We ran DFT (r2SCAN) on orthorhombic TiMo11 in Cmmm, no. 65 and found that its shear modulus is 117 GPa, its Young's modulus is 304 GPa, its Poisson ratio is 0.30, its density is 9.77 g/cm³, its hydrostatic bulk modulus is 258 GPa and its universal anisotropy index is 0.30.

We ran r²SCAN+rVV10 on triclinic C8H34Al2N6O16P4 in P-1, no. 2 and found that its shear modulus is 11.9 GPa, its Young's modulus is 32.2 GPa, its Poisson ratio is 0.35, its density is 1.80 g/cm³, its hydrostatic bulk modulus is 33.0 GPa and its universal anisotropy index is 2.4.

When orthorhombic Mn3Ir5 in Cmmm, no. 65 is calculated with DFT (r2SCAN), the shear modulus is 157 GPa and the Young's modulus is 389 GPa.

When cubic Cu5FeO8 in F-43m, no. 216 is calculated with r²SCAN+U+rVV10, the shear modulus is 61 GPa and the Young's modulus is 165 GPa.

When monoclinic Sr2Bi2O2S3 in C2/m, no. 12 is calculated with r²SCAN+rVV10, the shear modulus is 27 GPa and the Young's modulus is 70 GPa.

When Er2O2Te in I4/mmm is calculated with DFT (r2SCAN), the shear modulus is 46 GPa and the Young's modulus is 117 GPa.

When monoclinic Hf4NiPt3 in Pm, no. 6 is calculated with DFT (r2SCAN), the shear modulus is 53.2 GPa, the Young's modulus is 145 GPa, the Poisson ratio is 0.37, the density is 15.6 g/cm³, the hydrostatic bulk modulus is 180 GPa and the universal anisotropy index is 0.82.

When rhombohedral YRh4Ga2Al in R-3m, no. 166 is calculated with DFT (r2SCAN), the shear modulus is 60.0 GPa, the Young's modulus is 159 GPa, the Poisson ratio is 0.33, the density is 9.21 g/cm³, the hydrostatic bulk modulus is 147 GPa and the universal anisotropy index is 0.60.

When MgTiO2 in C2 is calculated with r²SCAN+U, the shear modulus is 101 GPa and the Young's modulus is 252 GPa.

We ran r²SCAN+rVV10 on tetragonal Sr2YSe3 in I4/mmm, no. 139 and found that its shear modulus is 36 GPa and its Young's modulus is 90 GPa.

We ran DFT (r2SCAN) on TiV8Zn3Ga2C4 in P-6m2 and found that its shear modulus is 111 GPa and its Young's modulus is 272 GPa.

When tetragonal dinickel nitride in P4/mmm, no. 123 is calculated with DFT (r2SCAN), the shear modulus is 85 GPa and the Young's modulus is 229 GPa.